Q: What does r2SCAN and r2SCAN+rVV10 give for ZnIn2TeSe3 [No. 1] (remark: signs depend on the cell's orientation)?
A: The electro-optic tensor element r63 is 4.73 pm/V, the electro-optic tensor element r52 is 4.23 pm/V, the electro-optic tensor element r41 is 4.10 pm/V, the electro-optic tensor element r13 is 0.84 pm/V, the electro-optic tensor element r43 is 0.84 pm/V and the electro-optic tensor element r22 is 0.81 pm/V.

Task: estimate the r²SCAN result for Al9Si2O16(BO3) [No. 8] (remark: signs depend on the cell's orientation).
Answer: electro-optic tensor element r11 -0.42 pm/V, electro-optic tensor element r33 -0.39 pm/V, electro-optic tensor element r31 -0.19 pm/V, electro-optic tensor element r62 -0.18 pm/V, electro-optic tensor element r42 -0.16 pm/V and electro-optic tensor element r13 -0.15 pm/V

Q: What does r²SCAN give for InAl2P3 [No. 9] (remark: signs depend on the cell's orientation)?
A: The electro-optic tensor element r33 is -1.63 pm/V, the electro-optic tensor element r21 is -1.15 pm/V, the electro-optic tensor element r62 is -1.12 pm/V, the electro-optic tensor element r11 is 1.06 pm/V, the electro-optic tensor element r51 is 0.78 pm/V and the electro-optic tensor element r42 is 0.78 pm/V.

Task: estimate the r²SCAN result for CdSiAsP [No. 9] (remark: signs depend on the cell's orientation).
Answer: electro-optic tensor element r53 0.23 pm/V, electro-optic tensor element r21 0.22 pm/V, electro-optic tensor element r62 0.18 pm/V and electro-optic tensor element r33 -0.01 pm/V

Q: What does r²SCAN give for CaMgNiH4 [No. 198] (remark: signs depend on the cell's orientation)?
A: The electro-optic tensor element r41 is -6.40 pm/V.